Crystal	Symmetry	Case	Functional	Remark	Result	experiment
C<sub>14</sub>H<sub>20</sub>O<sub>4</sub>	P-1, no. 2	-	r²SCAN+rVV10	-	volume 7 Å3/atom	-
Li<sub>2</sub>O	Fm-3m, no. 225	-	r²SCANh	-	K<sub>0</sub> 90 GPa	bulk modulus 90 GPa (anti-fluorite)
Ga<sub>3</sub>La<sub>2</sub>Si<sub>2</sub>	C2/m, no. 12	-	DFT-r2SCAN	-	density of states at the Fermi level 0.34 per eV per atom	-
Bi<sub>2</sub>SrBaO<sub>2</sub>Se<sub>3</sub>	Cm, no. 8	-	SevenNet-l3i5 (machine-learned potential)	-	transverse elastic wave velocity in the polycrystal 1.548 km s⁻¹; elastic Debye temperature θ<sub>D</sub> 172.5 K	-
Ba3Rh2MoO9	P63/mmc	-	DFT-r2SCAN	-	ε<sub>s</sub> 22	-
CoLa<sub>8</sub>BaSi<sub>6</sub>O<sub>26</sub>	P1, no. 1	-	r²SCAN+U	-	Ba 5p PDOS per atom integrated over occupied states 5.9; occupied Ba 5p band center relative to the valence band maximum -10.07 eV; La 5d PDOS per atom integrated over occupied states 1.1; occupied La 5d band center relative to the valence band maximum -2.56 eV; La 4f PDOS per atom integrated over occupied states 0.2; occupied La 4f band center relative to the valence band maximum -1.60 eV	-
AgPd<sub>14</sub>Se	Amm2, no. 38	-	DFT-r2SCAN	-	Pd 4d contribution to N(E<sub>F</sub>) in states per eV per Pd atom 1.20; Ag 4d contribution to N(E<sub>F</sub>) in states per eV per Ag atom 0.094; Se 4p contribution to N(E<sub>F</sub>) in states per eV per Se atom 0.60	-
fluorite-type Al<sub>2</sub>Pt	-	-	vdW-DF-C09	-	DOS near E<sub>F</sub> (about ±0.2 eV) 0.396 states/eV per atom; average Fermi velocity 9.959 10⁵ m/s	-
Ga4AlAs5	Imm2	-	GFN1-xTB (tight binding)	without LO-TO splitting	highest phonon wavenumber at q = 0 (without LO–TO splitting) 325 cm-1	-
PdNi	Pmma, no. 51	-	DFT-r2SCAN	-	intraband plasma frequency 5.79 eV; rms Fermi velocity ⟨v_F²⟩^(1/2) 4.13 ×10⁵ m/s; lowest Drude plasma frequency 5.58 eV; maximum plasma frequency 6.12 eV	-
Li2BaMg(PO4)2	P-3	-	r²SCAN shifted to the HSE06 gap	-	n(0) 1.67; electronic dielectric constant 2.78; index of refraction n for 589 nm light 1.68; zero-frequency electronic birefringence Δn(0) 0.001; birefringence at 589 nm 0.001; Abbe number (ν<sub>d</sub>) 78	-
Ga<sub>2</sub>CaSe<sub>4</sub>	I422, no. 97	Mg dopant on a Ga site (Mg<sub>Ga</sub>), growth conditions giving the lowest defect formation energy	r²SCAN+rVV10 with HSE06 band edges	further charges may be stable	formation energy at the VBM for charge state 0 1.31 eV; formation energy at the VBM for charge state -1 1.80 eV	-